According to r²SCAN, Sr3GaSn2 [Pnma, no. 62] has a unit cell volume (Z = 4) of 817.7 Å³ and a volume per atom of 34.07 Å³. At the r²SCAN level, KTlAl2O4 [Pbca] shows a unit cell volume (Z = 8) of 942.7 Å³ and a volume per atom of 14.73 Å³. According to r2SCAN+U, Na4NiOF4 [R3m, no. 160] has a unit cell volume (hexagonal axes, Z = 6) of 687.6 Å³. According to BLYP, Li [I4/mmm, no. 139] has a unit cell volume (2 atoms) of 40.04 Å³. According to PET-OMat-S (machine-learned potential), Al5BN3P3 [Cm, no. 8] has a unit cell volume of 338.9 Å³ and a number of atoms in the cell of 24. At the GGA-PBEsol level, BaSrHfTiO6 [Pmmm, no. 47] shows a unit cell volume of 131.2 Å³ and a number of formula units Z of 1. At the r²SCAN level, SrMn2N2 [P-3m1] shows a unit cell volume (5 atoms) of 69.15 Å³ and a volume per atom of 13.83 Å³. According to TM, Pb3Se2Te [P-3m1, no. 164] has a unit cell volume of 182.5 Å³, a number of formula units Z of 1 and a volume per atom of 30.42 Å³.